First-principles data

According to r²SCAN, wolframite indium tantalate ((010) plane strained biaxially by +2%) has a strong optical absorption onset E_onset at 10 μm⁻¹ of 4.547 eV, a power reflection coefficient at 589 nm of 14.14 %, a real part of the complex refractive index at 589 nm of 2.205, an extinction coefficient κ (λ = 589 nm) of 0.000 and a real part of the complex refractive index at 193 nm of 2.128.